At the r2SCAN+rVV10 level, CsNaMnS$_{3}$ (Cmcm) shows a shortest Mn–S bond length of 2.17 Å, a shortest Na–S bond length of 2.66 Å and a shortest Cs–S bond length of 3.38 Å. According to r2SCAN+rVV10, Al$_{2}$Te$_{5}$ (I4/m) has a Pugh's ductility index (B/G) of 1.13, a P-wave velocity V$_{P}$ of 3.14 km/s, a shear-wave speed c$_{s}$ of 2.00 km/s, an average sound velocity of 2.20 km/s, a θ$_{D}$ of 207 K and a minimum lattice thermal conductivity κ$_{min}$ of 0.40 W m⁻¹ K⁻¹. According to DFT (r2SCAN), CaCuSn$_{2}$ (Cmcm) has a mean Bader charge on calcium atoms of 1.42 e, a mean Bader charge on copper atoms of -0.46 e and a mean Bader charge on tin atoms of -0.48 e. According to DFT (r2SCAN), Cu$_{3}$TaTeSe$_{2}$S (Cm) has an RMS atomic displacement (Te, a axis, 298 K) of 0.097 Å, a b-axis RMS displacement of Te at 298 K of 0.105 Å, a u$_{rms}$,∥c(Te, 298 K) of 0.100 Å, an RMS atomic displacement (Se, a axis, 298 K) of 0.106 Å, a b-axis RMS displacement of Se at 298 K of 0.095 Å and a u$_{rms}$,∥c(Se, 298 K) of 0.099 Å. At the r2SCAN+rVV10 level, PdIrSe$_{4}$ (P2/m) shows a Pd 4d electron count per atom (filled states) of 8.8, an occupied Pd 4d band centre relative to E$_{F}$ of -3.65 eV, an Ir 5d electron count per atom (filled states) of 7.6, an occupied Ir 5d band centre relative to E$_{F}$ of -2.86 eV, a Se 4p electron count per atom (filled states) of 4.2 and an occupied Se 4p band centre relative to E$_{F}$ of -3.54 eV. According to r2SCAN with HSE06 band edges, the point defect Sr$_{Ba}$ in frankdicksonite (barium difluoride) (in the growth that favours it most) has an E$_{form}$ at the VBM (q = +1) of -2.02 eV, an E$_{form}$ at the VBM (q = 0) of 0.00 eV, an E$_{form}$ at the VBM (q = -1) of 8.43 eV and an E$_{form}$ at the VBM (q = -3) of 26.25 eV. At the r2SCAN+rVV10 level, the 119Sn Mössbauer spectrum of Ba2ScSnTe5 (Cmc21) shows a Sn IS vs. CaSnO$_{3}$ or SnO$_{2}$ of 2.92 mm/s, a quadrupole splitting ΔE$_{Q}$ of Sn of -0.93 mm/s, a principal EFG component V$_{zz}$ at the Sn site of 10.0 ×10²¹ V/m² and a quadrupole asymmetry parameter for tin of 0.87. At the r2SCAN+rVV10 level, the Fm$\bar{3}$m MgO(100)/Fm$\bar{3}$m GeTe(100) interface shows a work of separation per unit area of 0.42 J/m², a shortest nearest-neighbor distance across the interface of 3.21 Å and a potential step due to the interface dipole of 0.12 eV. At the r2SCAN+D3(BJ) level, In6Se5S (P3m1) shows a formation enthalpy of -0.67 eV atom⁻¹. According to DFT (r2SCAN), Ba$_{3}$CaAg$_{4}$ (P4/mmm) has a CIELAB lightness L* of 70, an a* of -4, a b* value of -8 and a C*$_{ab}$ of 9. At the DFT (r2SCAN) level, Ti$_{3}$Pt$_{4}$Sb$_{4}$ (I$\bar{4}$2m) shows a mean atomic volume of 21.3 Å³/atom. At the DFT (r2SCAN) level, the point defect V$_{Ti}^{0}$ in TiBi$_{2}$ (Fddd) (Ti-rich) shows an energy of formation of 0.89 eV. At the DFT-PBEsol level, K$_{2}$NaLiTeSe (I2$_{1}$2$_{1}$2$_{1}$) shows a static k value of 10.7. At the DFT (r2SCAN) level, Ca2MnAu4Ga3 (P-4m2) shows a largest on-site spin moment (sphere-integrated) of 4.17 μB. According to DFT (r2SCAN), MgRh$_{2}$Al$_{10}$ (Cmcm) has a principal EFG component V$_{zz}$ at the Mg site of -0.65 ×10²¹ V/m², a quadrupole asymmetry parameter for magnesium of 0.47, a Mg quadrupolar coupling magnitude of 3.12 MHz, a maximum magnesium nuclear quadrupole resonance (NQR) frequency of 0.901 MHz, a principal EFG component V$_{zz}$ at the Rh site of 1.58 ×10²¹ V/m² and a quadrupole asymmetry parameter for rhodium of 0.07. According to DD-RSH-CAM, the point defect P$_{S}$ in rock-salt strontium monosulfide (remark: further charges may be stable) has an ε(3+/1+) − E$_{v}$ of 1.10 eV, an E$_{c}$ − ε(3+/1+) of 3.18 eV, an ε(1+/0) − E$_{v}$ of 1.12 eV, an E$_{c}$ − ε(1+/0) of 3.15 eV, an ε(0/1-) − E$_{v}$ of 2.17 eV and an E$_{c}$ − ε(0/1-) of 2.11 eV. According to BEEF-vdW, Pt$_{2}$Pd$_{5}$(001) (C2/m) (12.2 Å film) has a calculated band gap of 0.00 eV. According to r2SCAN+rVV10 with HSE06 band edges, the point defect As$_{Se}$ in 3R-molybdenum(IV) selenide (site 3a at 0 0 0.42) has an ε(0/1-) − E$_{v}$ of 0.08 eV and an E$_{c}$ − ε(0/1-) of 1.33 eV. At the TM level, Sc$_{4}$GeAs$_{2}$Se (P2/m) shows a DOS within ~0.4 eV of E$_{F}$ of 0.226 states/eV per atom. At the r2SCAN+U level, Ag$_{4}$NiF$_{6}$ (P4/mnc) shows a basal-plane hole effective mass of 4.4 m_0 and a c-axis hole effective mass of 15 m_0. According to DFT (r2SCAN), the (112) surface of BaC4O4 (I4/mcm) (ending in O over CO2) has a surface energy γ of 0.48 J/m². According to hybrid DFT (HSE06), LiAgCuCl4 (Imma) has a maximum magnitude of the atomic-sphere moment μ(Cu) of 0.69 μB. At the r2SCAN+U level, Mn$_{3}$NbO$_{8}$ (Cc) shows a calculated band gap of 1.17 eV. According to hybrid DFT (HSE06), the Si$_{i}$-B$_{Si}$ complex in elemental silicon (Si) has a metastable ε(1+/0) − E$_{v}$ of 0.99 eV, a metastable E$_{c}$ − ε(1+/0) of 0.16 eV, a metastable ε(0/1-) − E$_{v}$ of 0.80 eV and a metastable E$_{c}$ − ε(0/1-) of 0.34 eV.